First-principles data

yttrium magnesium telluride Y2MgTe4 [C2/m], CB electrons | r2SCAN + SOC (remark: The undoped crystal's own electrons and holes change the coefficient by 10 μV/K or more up to 10¹⁸ per cm³ at 900 K, and the second set's often at heavier doping and lower temperature too. Those values hang on the gap, and on giving electrons and holes the same relaxation time. r2SCAN usually makes a gap too narrow. HSE06 gives these bands a gap of 1.25 eV) | maximum S²σ/τ at 300 K 23 ×10¹⁰ W/(m K² s) | maximum S²σ/τ at 600 K 51 ×10¹⁰ W/(m K² s) | maximum S²σ/τ at 900 K 76 ×10¹⁰ W/(m K² s)
barium hafnium oxide Ba4Hf3O10 [I4/mmm], p-type transport | r2SCAN + SOC | maximum S²σ/τ at 600 K 36 ×10¹⁰ W/(m K² s) | maximum S²σ/τ at 900 K 41 ×10¹⁰ W/(m K² s)
BaYCuSe3 [Cmcm], holes | HSE06 + SOC | maximum power factor divided by relaxation time at 300 K with a Seebeck coefficient magnitude of at least 100 μV/K 5.1 ×10¹⁰ W/(m K² s)
calcium palladium fluoride CaPdF4 [I4/mcm], p-type transport | HSE06 + SOC (remark: The holes are so heavy that they may hop rather than move in bands, which the calculation assumes) | maximum S²σ/τ at 300 K 8.3 ×10¹⁰ W/(m K² s) | maximum S²σ/τ at 600 K 6.0 ×10¹⁰ W/(m K² s) | maximum S²σ/τ at 900 K 4.4 ×10¹⁰ W/(m K² s)
SrGeSe2 [Pmc21], electrons | r2SCAN + SOC (remark: The undoped crystal's own electrons and holes change the coefficient by 10 μV/K or more up to 10¹⁸ per cm³ at 900 K, and the second set's often at heavier doping and lower temperature too. Those values hang on the gap, and on giving electrons and holes the same relaxation time. r2SCAN usually makes a gap too narrow. HSE06 gives these bands a gap of 1.07 eV) | maximum S²σ/τ at 300 K 3.9 ×10¹⁰ W/(m K² s) | maximum S²σ/τ at 600 K 13 ×10¹⁰ W/(m K² s) | maximum S²σ/τ at 900 K 25 ×10¹⁰ W/(m K² s)
Hg2CdTe2S [Cmc21], holes | HSE06 + SOC | maximum S²σ/τ at 300 K 5.0 ×10¹⁰ W/(m K² s) | maximum S²σ/τ at 600 K 14 ×10¹⁰ W/(m K² s) | maximum S²σ/τ at 900 K 23 ×10¹⁰ W/(m K² s)
scandium orthovanadate [Cmcm], CB electrons | r2SCAN + SOC | maximum S²σ/τ at 300 K 6.0 ×10¹⁰ W/(m K² s) | maximum S²σ/τ at 600 K 18 ×10¹⁰ W/(m K² s) | maximum S²σ/τ at 900 K 27 ×10¹⁰ W/(m K² s)
sodium tetrahydroborate [P42/nmc], CB electrons | HSE06 + SOC | maximum S²σ/τ at 300 K 15 ×10¹⁰ W/(m K² s) | maximum S²σ/τ at 600 K 47 ×10¹⁰ W/(m K² s) | maximum S²σ/τ at 900 K 88 ×10¹⁰ W/(m K² s)
copper tin telluride Cu2SnTe3 [Imm2], p-type transport | HSE06 + SOC | maximum S²σ/τ at 300 K 4.4 ×10¹⁰ W/(m K² s) | maximum S²σ/τ at 600 K 15 ×10¹⁰ W/(m K² s) | maximum S²σ/τ at 900 K 30 ×10¹⁰ W/(m K² s)
Hg2CdTe2Se [Cmc21], CB electrons | r2SCAN + SOC (remark: The undoped crystal's own electrons and holes change the coefficient by 10 μV/K or more up to 10¹⁸ per cm³ at 300 K, up to 10¹⁸ at 600 K and up to 10¹⁹ at 900 K, and the second set's often at heavier doping and lower temperature too. Those values hang on the gap, and on giving electrons and holes the same relaxation time. r2SCAN can close a real gap. HSE06 gives these bands a gap of 0.25 eV) | maximum S²σ/τ at 300 K 0.49 ×10¹⁰ W/(m K² s) | maximum S²σ/τ at 600 K 1.8 ×10¹⁰ W/(m K² s) | maximum S²σ/τ at 900 K 3.6 ×10¹⁰ W/(m K² s)
praseodymium oxide bromide [P4/nmm], CB electrons | DFT-HSE06 | maximum S²σ/τ at 300 K 33 ×10¹⁰ W/(m K² s) | maximum S²σ/τ at 600 K 83 ×10¹⁰ W/(m K² s) | maximum S²σ/τ at 900 K 120 ×10¹⁰ W/(m K² s)
strontium gallium nitride Sr3Ga3N5 [P-1], CB electrons | HSE06 + SOC | maximum S²σ/τ at 300 K 2.0 ×10¹⁰ W/(m K² s) | maximum S²σ/τ at 600 K 5.5 ×10¹⁰ W/(m K² s) | maximum S²σ/τ at 900 K 9.8 ×10¹⁰ W/(m K² s)